{"formula": "LiFeF6", "sg": "#102", "xc": "r2SCAN+U", "electron effective mass in the ab plane [m0]": 3.8}
{"formula": "C20H10Cl2N2", "sg": "#15", "xc": "r2SCAN+rVV10", "me* (15° from [101]) [m0]": 2.1, "electron effective mass at 24° from the a axis [m0]": 2.3}
{"formula": "K2WCl6", "sg": "C2/m", "xc": "r2SCAN+U+rVV10", "electron effective mass at 18° from the normal to the bc plane [m0]": 3.5, "electron effective mass along the b axis [m0]": 6.7, "me* at 18° from c [m0]": 7.6}
{"formula": "CrPaS4", "sg": "#15", "xc": "r²SCAN", "electron effective mass at 15° from the normal to the bc plane [m0]": 1.9, "electron effective mass along the b axis [m0]": 4.1, "me* at 15° from c [m0]": 10}
{"formula": "LiSrAs", "sg": "#62", "xc": "r²SCAN", "electron effective mass along the b axis [m0]": 0.23, "electron m* (∥ a) [m0]": 0.91, "effective electron mass in the c direction [m0]": 1.3}
{"formula": "dmitryivanovite (monocalcium aluminate)", "xc": "r²SCAN", "me* at 32° from c [m0]": 0.43, "electron effective mass along the b axis [m0]": 0.43, "electron effective mass at 32° from the normal to the bc plane [m0]": 0.46}
{"formula": "Ba(H2PO4)2", "sg": "#56", "xc": "r²SCAN", "electron m* (∥ a) [m0]": 0.50, "electron effective mass along the b axis [m0]": 0.51, "effective electron mass in the c direction [m0]": 0.53}
{"formula": "MnThI6", "sg": "P-31m", "xc": "r2SCAN+U+rVV10", "electron effective mass in the ab plane [m0]": 6.4, "effective electron mass in the c direction [m0]": 2.0}
{"formula": "YAgOS", "sg": "#166", "xc": "r²SCAN", "electron effective mass in the ab plane [m0]": 0.50, "effective electron mass in the c direction [m0]": 0.47}
{"formula": "CoMnAlO4", "sg": "P4122", "xc": "r2SCAN+U", "electron effective mass in the ab plane [m0]": 1.5}
{"formula": "triclinic tungsten trioxide", "sg": "#2", "xc": "r²SCAN", "electron effective mass at 8° from the a axis [m0]": 0.31, "electron effective mass at 8° from the normal to the ac plane [m0]": 0.38}
{"formula": "KAlCr2O8", "sg": "#164", "xc": "r²SCAN", "electron effective mass in the ab plane [m0]": 5.7, "effective electron mass in the c direction [m0]": 6.8}
{"formula": "BiSc2IrO8", "sg": "Cmmm", "xc": "r²SCAN", "electron effective mass along the b axis [m0]": 4.7, "electron m* (∥ a) [m0]": 9.8, "effective electron mass in the c direction [m0]": 33}
{"formula": "AgScP2S6", "sg": "P-31c", "xc": "r2SCAN+rVV10", "electron effective mass in the ab plane [m0]": 2.3, "effective electron mass in the c direction [m0]": 9.2}
{"formula": "BiAlSe3", "sg": "#40", "xc": "r2SCAN+rVV10", "electron effective mass along the b axis [m0]": 0.33, "effective electron mass in the c direction [m0]": 0.55, "electron m* (∥ a) [m0]": 0.55}
{"formula": "C18H16N2O6", "sg": "#2", "xc": "r2SCAN+rVV10", "electron effective mass at 19° from the normal to the bc plane [m0]": 4.1, "electron effective mass at 17° from the b axis [m0]": 8.7}